Task: estimate the r²SCAN+rVV10 result for glassy Si-B-O-N (cation ratio Si:B = 80:20, N/(N+O) = 0.8) (remark: a learned potential made the glass).
Answer: mean Born effective charge of boron 2.15 e, mean Born effective charge of nitrogen -2.34 e, mean Born effective charge of oxygen -1.96 e and mean Born effective charge of silicon 3.31 e

Q: What does r²SCAN+rVV10 give for glassy AlHfZrOx (Al:Hf:Zr = 35:35:30) (remark: a learned potential made the glass)?
A: The mean Born effective charge of aluminum is 2.96 e, the mean Born effective charge of hafnium is 4.94 e, the mean Born effective charge of oxygen is -2.33 e and the mean Born effective charge of zirconium is 4.97 e.